Calculated properties

Ge₂₀Si₃ (Pm-3n, No. 223) was studied in HSE06, where its unit cell volume (46 atoms) equals 1168 Å³ and its volume per atom equals 25.40 Å³.
α-SnSe (Pnma, No. 62) was studied in r2SCAN, where its unit cell volume (8 atoms) equals 235.9 Å³.
Within PBEsol, Al₃Ni₂Co (P2/m, No. 10) is found to have a unit cell volume (Z = 2) of 139.0 Å³.
NaSi₃BO₈ (P-1, No. 2) was studied in r²SCAN+rVV10, where its unit cell volume equals 289.6 Å³ and its number of formula units Z equals 2.
Within r2SCAN, Ni₄LaCaSi₄ (Cmmm, No. 65) is found to have a unit cell volume (20 atoms) of 315.8 Å³ and a volume per atom of 15.79 Å³.
MoVS₂ (P-3m1, No. 164) was studied in PBE, where its unit cell volume equals 55.85 Å³, its number of atoms in the cell equals 4 and its volume per atom equals 13.96 Å³.
Within r²SCAN+D3(BJ)-ATM, HfO₂ (Pnma, No. 62) is found to have a unit cell volume of 138.1 Å³ and a number of atoms in the cell of 12.
Within HSE06+D3, Ga₂TeS₂ (I4₁md, No. 109) is found to have a unit cell volume (Z = 4) of 489.4 Å³.
PbSnSeS (P4/mmm, No. 123) was studied in PBEsol, where its unit cell volume equals 104.2 Å³ and its number of formula units Z equals 1.
Within r2SCAN, Ti₂Hf₂CN₃ (P-3m1, No. 164) is found to have a unit cell volume (Z = 1) of 86.49 Å³.
VRhPd2 (P4/mmm) was studied in r2SCAN, where its unit cell volume equals 56.64 Å³ and its number of atoms in the cell equals 4.
Within PBE, Gd2MgAu3 (P-3m1) is found to have a unit cell volume of 135.4 Å³, a number of formula units Z of 1 and a volume per atom of 22.56 Å³.
Within r²SCAN+rVV10, palmierite-type V₂Pb₃O₈ is found to have a unit cell volume (hexagonal axes) of 557.3 Å³, a number of atoms in the cell of 39 and a volume per atom of 14.29 Å³.
zinc-blende BeSe (F-43m) was studied in r2SCAN, where its unit cell volume equals 137.9 Å³ and its number of formula units Z equals 4.
Within PBE+D3(BJ), MoTa₃S₇Se (P3m1, No. 156) is found to have a unit cell volume of 225.5 Å³, a number of formula units Z of 1 and a volume per atom of 18.80 Å³.
ordered Sc₀.₅Ga₀.₂₅Al₀.₂₅N (Imm2, No. 44) was studied in PBEsol, where its unit cell volume equals 325.9 Å³, its number of atoms in the cell equals 32 and its volume per atom equals 10.18 Å³.
Within r2SCAN, AgPt₂Ru (P4/mmm, No. 123) is found to have a unit cell volume (4 atoms) of 61.17 Å³.
Ga₃AlPBi₃ (Pmm2, No. 25) was studied in PBEsol, where its unit cell volume equals 227.7 Å³, its number of atoms in the cell equals 8 and its volume per atom equals 28.46 Å³.
AlNbZrC (P-3m1, No. 164) was studied in PBEsol, where its unit cell volume (Z = 2) equals 125.0 Å³ and its volume per atom equals 15.62 Å³.
CrNdAsO (P4/nmm, No. 129) was studied in r2SCAN, where its unit cell volume equals 145.1 Å³, its number of formula units Z equals 2 and its volume per atom equals 18.14 Å³.
Within r²SCAN+rVV10, Bi₂Pd₂Eu (P4/nmm, No. 129) is found to have a unit cell volume of 246.4 Å³, a number of atoms in the cell of 10 and a volume per atom of 24.64 Å³.
Within WC, ZnTe is found to have a unit cell volume (8 atoms) of 221.7 Å³ and a volume per atom of 27.72 Å³.
Within vdW-DF2, GaNb₂C (R3m, No. 160) is found to have a unit cell volume (hexagonal axes, Z = 3) of 185.4 Å³.
Within SevenNet-0 (machine-learned potential), Sn₄GePb₇ (Cm, No. 8) is found to have a unit cell volume of 958.7 Å³ and a number of atoms in the cell of 24.